ε-diiron nitride [P-31m] by PBEsol+DMFT at 600 K => magnetic-ion contribution to the states at the poorer edge of the DMFT gap (0 if there is no gap or a wide band sets it) 0.00 %
RuAs3O9 [P-1] by r2SCAN meta-GGA => elastic constant C11 68.8 GPa, elastic constant C12 7.5 GPa, elastic constant C13 19.3 GPa, elastic constant C22 29.7 GPa, elastic constant C23 7.4 GPa, elastic constant C33 56.0 GPa
ordered Ga0.5Al0.5Se, atomically thin sheet by r2SCAN meta-GGA => theoretical largest energy gap near the Fermi level 2.355 eV, theoretical energy of the lowest unoccupied state relative to the highest occupied state 2.355 eV
Ti3Rh5 on GaN(10-10) by r2SCAN with HSE06 band edges (remark: this method failed its lab check) => Schottky barrier height for electrons 0.95 eV, Schottky barrier height for holes 2.21 eV
Cs2ZnSn3Se8 [P212121] by rev-vdW-DF2 => ΔEf -0.67 eV atom⁻¹
TiTe4 [P4/mcc], (110) surface, ending in Te over Te and Ti by r2SCAN+rVV10 => E_vac − EF 4.48 eV
Li2B4O7 [I41cd] by r2SCAN meta-GGA => energy separation between the two highest valence bands 0.00 eV
Tb10Si3Sb3 [P-62m] by r2SCAN+rVV10 => elongation of the equilibrium crystal habit 1, flatness of the equilibrium crystal habit 1.16, fraction of the Wulff shape covered by the predominant {hkl} family 34 %, Wulff-averaged surface energy 1.30 J m⁻², E_f of a 5 nm nanoparticle -0.686 eV atom⁻¹, sphericity of the Wulff shape 0.96